{"formula": "Mg4CdSe5", "sg": "P3m1, No. 156", "case": "holes", "xc": "r2SCAN + spin-orbit coupling", "highest power factor over relaxation time (300 K) [×10¹⁰ W/(m K² s)]": 2.1, "highest power factor over relaxation time (600 K) [×10¹⁰ W/(m K² s)]": 6.6, "highest power factor over relaxation time (900 K) [×10¹⁰ W/(m K² s)]": 12}
{"formula": "BaSn2O3", "sg": "Imma, No. 74", "case": "holes", "xc": "r2SCAN + spin-orbit coupling", "remark": "The undoped crystal's own electrons and holes change the coefficient by 10 μV/K or more up to 10¹⁸ per cm³ at 900 K, and the second set's often at heavier doping and lower temperature too. Those values hang on the gap, and on giving electrons and holes the same relaxation time. r2SCAN usually makes a gap too narrow. HSE06 gives these bands a gap of 1.28 eV", "highest power factor over relaxation time (300 K) [×10¹⁰ W/(m K² s)]": 8.3, "highest power factor over relaxation time (600 K) [×10¹⁰ W/(m K² s)]": 21, "highest power factor over relaxation time (900 K) [×10¹⁰ W/(m K² s)]": 32}